First-principles data

## TaO2 [P21/c]
r2SCAN results
E_hull: 40 meV/atom
cohesive energy: 7.40 eV per atom
ρ_calc: 10.11 g/cm3
formation energy with SOC: -2.846 eV per atom
measured: TaO2 (phase not stated): density 10 g/cm³ (tetragonal)

## Pd3Si0.5P0.5 [Pnma], random solid solution
r2SCAN results
E_mix: -1.2 meV/atom
mixing enthalpy interaction parameter: -0.020 eV per shared site
ρ_calc: 9.92 g/cm3
relative excess volume V^E/V_Vegard: 0.1 %

## CuW3 [Immm], on the lattice of TiW3
r2SCAN results
average nearest-neighbor distance: 2.698 Å
average nearest-neighbor distance at the 14-coordinate Cu site: 2.929 Å

## DyNi4B [P6/mmm]
r2SCAN results
intraband plasma frequency Ωp: 3.7 eV
Fermi velocity vF (rms): 0.42 ×10⁶ m/s
density of states at the Fermi level for both spins: 0.36 per eV per atom
EPC constant λ: 0.23
transport electron-phonon coupling constant: 0.23
phonon energy at which the cumulative transport electron-phonon coupling reaches half its total: 16 meV